Computed values

## LiCuSnO4 (C2/m)
DFT (r2SCAN) results
total magnetic moment per atom: 0.00 μB/atom

## Ba3Co(CN)3 (P63/m)
DFT (r2SCAN) results
magnitude of CQ(Co): 15.2 MHz
frequency of the uppermost Co NQR line: 3.26 MHz
electric field gradient Vzz at C: -5.38 ×10²¹ V/m²
(Vxx − Vyy)/Vzz at the C site: 0.20
electric field gradient Vzz at N: -3.63 ×10²¹ V/m²
(Vxx − Vyy)/Vzz at the N site: 0.94

## C12H8MnN10 (P-1)
r2SCAN+rVV10 results
elastic modulus c44: 5.2 GPa
elastic modulus c55: 6.9 GPa
elastic modulus c66: 3.3 GPa
elastic modulus c14: -3.5 GPa
elastic modulus c15: -2.1 GPa
elastic modulus c16: 3.0 GPa

## Ir3B2 (Fdd2), neutral missing Ir atom (v_Ir) (site 2 of 2), 30-atom cell, B-rich growth conditions
rev-vdW-DF2 results
remark: doubtful: it includes the strain energy of another functional's geometry
formation energy E_f: 1.78 eV

## Cs2Te3 (Cmc21), holes in the valence band
r2SCAN + spin-orbit coupling results
remark: The undoped crystal's own electrons and holes change the coefficient by 10 μV/K or more up to 10¹⁸ per cm³ at 600 K and up to 10¹⁹ at 900 K, and the second set's often at heavier doping and lower temperature too. Those values, of which some even have their sign reversed, hang on the gap, and on giving electrons and holes the same relaxation time. r2SCAN usually makes a gap too narrow. HSE06 gives these bands a gap of 1.08 eV
thermoelectric power at 600 K and a carrier density of 1e+18 cm⁻³: 525 μV K⁻¹
thermoelectric power at 600 K and a carrier density of 1e+19 cm⁻³: 535 μV K⁻¹
thermoelectric power at 600 K and a carrier density of 1e+20 cm⁻³: 339 μV K⁻¹
thermoelectric power at 600 K and a carrier density of 1e+21 cm⁻³: 138 μV K⁻¹

## CaPtZnSi2 (I-4m2)
DFT (r2SCAN) results
Pt 5d orbital occupancy per atom: 9.1
centroid of the occupied Pt 5d PDOS (EF = 0): -4.00 eV
Zn 3d orbital occupancy per atom: 9.9
centroid of the occupied Zn 3d PDOS (EF = 0): -7.85 eV
Si 3p orbital occupancy per atom: 3.5
centroid of the occupied Si 3p PDOS (EF = 0): -3.61 eV

## Pb2ZrTiO6 (P4mm), missing Ti atom (v_Ti), growth conditions giving the lowest defect formation energy
r2SCAN with HSE06 band edges results
remark: further charges may be stable
formation energy (EF = Eg/2): 1.47 eV

## ZrTiAg4 (P4/mmm)
DFT (r2SCAN) results
calculated energy gap: 0.00 eV

## Cu2CdGeTeS3 (Cm), N replacing S (N_S), Wyckoff site 2a, (x, y, z) = (0.88, 0, 0.73), atomic chemical potentials minimizing the defect formation energy
r2SCAN with HSE06 band edges results
formation energy in the 0 charge state with the Fermi level at the valence band maximum: 2.29 eV
formation energy in the -1 charge state with the Fermi level at the valence band maximum: 3.18 eV

## Zn2SnSe4 (I-4), Se-on-Zn antisite (Se_Zn), 2c site (0, 0.5, 0.25)
r2SCAN+rVV10 with HSE06 band edges results
(-/2-) charge transition level above the VBM: 1.57 eV
(-/2-) charge transition level below the CBM: 0.20 eV

## LaScS2 (R-3m)
DFT (r2SCAN) results
total magnetic moment per atom: 0.00 μB/atom

## Zn3BeTe4 (P-43m), free carriers (electrons)
HSE06 + spin-orbit coupling results
max. power factor/τ (Seebeck magnitude ≥ 100 μV/K, T = 300 K): 16 ×10¹⁰ W/(m K² s)

## a-Se-As-Ge-S (22 at.% As, 21 at.% Ge and 6 at.% S, balance Se)
r2SCAN+rVV10 results
remark: a learned potential made the glass
gravimetric density: 4.240 g/cm³
Young's modulus: 17.712 GPa
average coordination number: 2.647
mean bond distance: 2.399 angstrom
per-atom formation energy: -0.126 eV atom⁻¹

## AlSb (F-43m), interstitial Al
DD-RSH-CAM results
remark: further charges may be stable
(+/0) charge transition level above the VBM: 1.77 eV
(+/0) charge transition level below the CBM: 0.04 eV

## AuBiO4 (I-4)
PET-MAD-S 1.6 (machine-learned potential) results
remark: without LO-TO splitting
highest phonon wavenumber at q = 0 (without LO–TO splitting): 610 cm-1

## beta-BaZrF6, Er replacing Ba (Er_Ba), growth conditions giving the lowest defect formation energy
r2SCAN with HSE06 band edges results
remark: further charges may be stable
formation energy (EF = Eg/2): -0.96 eV